{"formula": "WAs2", "sg": "Pa-3", "xc": "GGA-PBEsol", "volume of the unit cell [Å³]": 232.4, "number of atoms in the cell": 12}